Calculated properties

With r²SCAN, we obtain for Ti₅MoC₆ (C2/m) a real part of the relative permittivity at 633 nm of 12 and an imaginary part of the dielectric constant at a wavelength of 633 nm of 14.

Calculations on Y₂Pd₉Zn (P4/mmm) with r²SCAN yield a CIELAB lightness L* of 77, a CIELAB a* (+ red, − green) of -4, a CIE b* of -7 and a CIE 1976 a,b chroma of 8.

Calculations on cubic FeRh(110) deposited on orthorhombic BaMgF₄(010) with r²SCAN+rVV10 yield a shortest film–substrate distance of 2.11 angstrom and an interface dipole of 1.66 eV.

With r²SCAN+rVV10 shifted to the HSE06 gap, we obtain for Nb2PS10 (P21212) an index of refraction for a-polarized light (589 nm) of 2.80, a real part of the refractive index for E ∥ b at 589 nm of 2.46 and a refractive index for 589 nm light polarised parallel to the c-axis of 2.46.

With r²SCAN, we obtain for NiSc₃AlS₇ (P6₃) a formation enthalpy of -1.68 eV atom⁻¹.

With r²SCAN, we obtain for Mg₄NbRh₄Ga (Amm2) a shear modulus μ of 62 GPa and a Young's modulus of 157 GPa.

With RPBE, we obtain for Bi₄GeTe₇ (P3̄m1) (remark: it relaxed far from the starting structure) a volume per atom of 42.5 A^3/atom.

With r²SCAN+U, we obtain for Na₃Cu₃O₄ (C2/m) a shear modulus μ of 40 GPa and a Young's modulus of 102 GPa.

With r²SCAN+SOC, we obtain for HfZr₃Mo₄N₄ (I4mm) a formation enthalpy of -1.28 eV atom⁻¹.

Calculations on Cu2Mo3Se4 (P-1) with r²SCAN yield a ⟨V_Bader⟩(Cu) of 14.8 Å³, a ⟨V_Bader⟩(Mo) of 13.9 Å³ and a ⟨V_Bader⟩(Se) of 26.3 Å³.

Calculations on Mg₂Al₃Si₂ (C2/m) with r²SCAN yield a 400–700 nm absorption cross section per volume of a sphere in water in the small-particle limit of 8.3 μm²/μm³ and a 700–1350 nm absorption cross section per volume of a sphere in water in the small-particle limit of 2.6 μm²/μm³.

With vdW-DF2, we obtain for Sb_P (4-fold site) in CaBe2Ge2-type ThCo₂P₂ (1 in 12) a density of states within about 0.4 eV of the Fermi energy of 0.525 states/eV per atom, a spin polarization near the Fermi level of 1.44 %, a net spin magnetisation per cell of 3.85 μ_B and a largest on-site spin moment of 0.786 μ_B.

Calculations on Sr₂CaNAs (Imma) with SevenNet-0+D3(BJ) (machine-learned potential) yield a formation enthalpy of -1.07 eV atom⁻¹.

With r²SCAN, we obtain for Ca2MgIr4Sn3 (P-4m2) a reflectivity for light of wavelength 450 nm of 52 %, a reflectivity for light of wavelength 550 nm of 53 %, a reflectivity for light of wavelength 633 nm of 58 % and a reflectivity for light of wavelength 650 nm of 58 %.

With r²SCAN, we obtain for MnIr2 (Pnma) a largest local spin moment inside an integration sphere of 3.39 μ_B, a splitting between spin-up and spin-down bands averaged over the top 1 eV of filled states of 0.043 eV, a mean spin splitting ⟨ΔE_s⟩ of the empty bands (lowest 1 eV) of 0.057 eV, a maximum current spin polarization of 13 % and a min E(other magnetic orders) − min E(altermagnetic orders) of 20 meV per magnetic atom.

With r²SCAN+SOC, we obtain for MnTa₂Se₆ (C2/m) a magnetization due to electron spin of 0.22 T.

Calculations on beta-K2SO4-type Cs2SeO4 (Pnma) with r²SCAN yield a root-mean-square displacement of Cs along one axis at 0 K of 0.049 angstrom, a root-mean-square displacement of Se along one axis at 0 K of 0.044 angstrom and a root-mean-square displacement of O along one axis at 0 K of 0.078 angstrom.

With r²SCAN, we obtain for La₂Zn₃Sn₃ (Pmmm) a nearest-neighbour Zn–Zn distance of 2.98 angstrom, a nearest-neighbour Zn–Sn distance of 2.99 angstrom, a nearest-neighbour Sn–Sn distance of 3.24 angstrom and a nearest-neighbour La–Sn distance of 3.27 angstrom.

Calculations on NbW₃ (Immm) with PBEsol yield a lowest zone-center optical phonon frequency (negative if imaginary) of 153.3 1/cm.

Calculations on MgCu2Zn9 (P6/mmm) with r²SCAN yield an incompressibility of 90 GPa.

Calculations on half-Heusler MgPdSb (F4̄3m) with PBEsol yield a calculated energy band gap of 0.00 eV.

With r²SCAN, we obtain for the (001) surface of FeCr₂Te₄ (C2/m) (top layer Te, then Fe) a vacuum work function of 5.18 eV.

With HSE06, we obtain for monoclinic HfO₂ a N_v*K* for holes (HSE06) of 1.7, a smallest principal hole effective mass (HSE06) of 1.56 m_0, a HSE06 hole effective mass along the heaviest direction of 14.21 m_0, a smallest HSE06-calculated vertical energy distance from the hole band to the next band near the VB edge of 0.17 eV, an assured hole complexity factor calculated with the HSE06 hybrid functional of 1.5 and an assured hole DOS mass m_dh calculated with the HSE06 hybrid functional of 2.81 m_0.

With r²SCAN, we obtain for Zr₁₁Ni₄Au₉ (Cmmm) a ⟨V_Bader⟩(Zr) of 14.3 Å³, a ⟨V_Bader⟩(Ni) of 15.7 Å³ and a ⟨V_Bader⟩(Au) of 24.4 Å³.

With r²SCAN+D3(BJ), we obtain for ZrMo₃S₅Te₃ (P3m1) a volume per atom of 21.2 A^3/atom.

With r²SCAN, we obtain for La₆LuGaO (F4̄3m) a ρ_calc of 6.632 g cm⁻³, an average distance from each atom to its closest neighbor of 2.775 angstrom, a unit-cell edge length a of 10.31 angstrom and an average first-shell bond length around the La site of 2.526 angstrom.

Calculations on amorphous In67Mg19W14 oxide with r²SCAN+rVV10 (remark: a learned potential made the glass) yield a ⟨Z*⟩ of In of 3.31 e, a ⟨Z*⟩ of Mg of 2.15 e, a ⟨Z*⟩ of O of -2.12 e and a ⟨Z*⟩ of W of 5.67 e.

With r²SCAN, we obtain for ScTa₂C₃ (Immm) an electronic DOS at the Fermi energy of 0.23 per eV per atom.

Calculations on SrCrCmZrO₆ (R3m) with r²SCAN+U yield a distance to the convex hull of 117 meV atom⁻¹, a ρ_calc of 7.36 g cm⁻³, a total magnetization of 0.00 μB per formula unit and a ΔE_f with SOC of -3.246 eV atom⁻¹.

With r²SCAN+rVV10, we obtain for Rb₄SiSe₄ (P4₂/nmc) a distance to the convex hull of 20 meV atom⁻¹, an E_coh per atom of 3.35 eV atom⁻¹ and a ρ_calc of 3.63 g cm⁻³.

Calculations on Ca₂NiTiO₆ (R3̄) (at 300 K) with r²SCAN+U yield a cubic-to-harmonic force ratio in percent at classical thermal displacements of 14, a percentage contribution of four-phonon processes to the scattering of heat-carrying phonons of 25 and a percentage of lattice thermal conductivity from wave-like tunnelling of 26.

Calculations on ordered HfGa₀.₇₅Al₀.₂₅ (Pmm2) with PBEsol yield a lowest zone-center optical phonon frequency (negative if imaginary) of 51.28 1/cm.